Computed values

1. MgCdPbO4 (Imma, no. 74): DFT-LDA unit cell volume 361.7 Å³, number of formula units Z 4
2. CrP4 (C2/c, no. 15): revPBE+D3 unit cell volume 280.8 Å³, number of formula units Z 4
3. YGe2 (P21/m): r²SCAN unit cell volume 129.1 Å³, number of atoms in the cell 6
4. Ni3Cu (I4/mmm, no. 139): EAM (force field) unit cell volume 88.99 Å³, number of formula units Z 2
5. NbCo2Cu (Immm, no. 71): HSE unit cell volume 96.82 Å³, number of atoms in the cell 8, volume per atom 12.10 Å³
6. Ta2Cr2MoFe (C2/m, no. 12): SevenNet-0 (machine-learned potential) unit cell volume 173.7 Å³, number of atoms in the cell 12
7. Fe3CoB4 (Pm): SevenNet-0 (machine-learned potential) unit cell volume (8 atoms) 63.16 Å³
8. PtSSe (R-3m): DFT-LDA unit cell volume (hexagonal axes, 18 atoms) 341.2 Å³, volume per atom 18.95 Å³
9. SrMgBi4O8 (Cm, no. 8): r²SCAN+D3(BJ) unit cell volume (28 atoms) 469.6 Å³
10. Cs2PdS2 (Immm, no. 71): SCAN unit cell volume 291.3 Å³, number of atoms in the cell 10
11. Ti4Nb2CN (P-3m1): DFT-LDA unit cell volume 107.4 Å³, number of atoms in the cell 8
12. Th2Np2N7 (Fd-3m): r²SCAN unit cell volume (Z = 8) 1280 Å³
13. W4Se5Te3 (Pm, no. 6): PBE+D3(BJ) unit cell volume 259.5 Å³, number of formula units Z 1, volume per atom 21.63 Å³
14. Ba3SiS4O (R3m): HSE unit cell volume (hexagonal axes) 755.1 Å³, number of atoms in the cell 27
15. Ba2PtIrO6 (P-3m1, no. 164): GGA-PBEsol unit cell volume (Z = 1) 149.3 Å³
16. RbYS2 (P-3m1, no. 164): GGA-PBEsol unit cell volume 106.8 Å³, number of formula units Z 1, volume per atom 26.71 Å³
17. Nb2CoP (P21/m, no. 11): r²SCAN unit cell volume (Z = 2) 115.5 Å³
18. SrLa2Sn3O9 (P-3m1): PET-OMat-S (machine-learned potential) unit cell volume 227.5 Å³, number of atoms in the cell 15
19. Ca2HfZrSb2P2 (P2/m, no. 10): r²SCAN unit cell volume 198.4 Å³, number of formula units Z 1
20. Ce6Mg23C (Fm-3m): r²SCAN unit cell volume (Z = 4) 3024 Å³
21. ZrTe3 (C2/m, no. 12): r²SCAN+D4 unit cell volume (Z = 4) 471.5 Å³
22. CdSiN2 (I-4m2, no. 119): rev-vdW-DF2 unit cell volume (8 atoms) 155.6 Å³
23. Ir2Si (I4/mmm, no. 139): r²SCAN unit cell volume (6 atoms) 80.58 Å³
24. rock-salt SnP (Fm-3m): GGA-PBEsol unit cell volume (Z = 4) 167.6 Å³
25. Bi4SSeTe4 (R3m, no. 160): GFN1-xTB (tight binding) unit cell volume (hexagonal axes) 837.2 Å³, number of formula units Z 3, volume per atom 27.91 Å³
26. Hf6C (P-31m, no. 162): r²SCAN+SOC unit cell volume 140.7 Å³, number of formula units Z 1, volume per atom 20.10 Å³
27. cubic CsSrCl3 (Pm-3m): GGA-PBEsol unit cell volume (5 atoms) 176.5 Å³, volume per atom 35.30 Å³
28. Fe2Mo3O8 (R3m, no. 160): r²SCAN+U unit cell volume (hexagonal axes, Z = 3) 455.1 Å³
29. ScLuZr6 (P-6m2, no. 187): r²SCAN unit cell volume (Z = 1) 192.5 Å³, volume per atom 24.06 Å³
30. CsTiS2 (R3m): GGA-PBEsol unit cell volume (hexagonal axes) 265.2 Å³, number of atoms in the cell 12
31. Ti5C4O (R-3m, no. 166): r²SCAN unit cell volume (hexagonal axes, Z = 3) 303.0 Å³, volume per atom 10.10 Å³
32. B33 ZrNi: optB86b-vdW unit cell volume (Z = 4) 131.5 Å³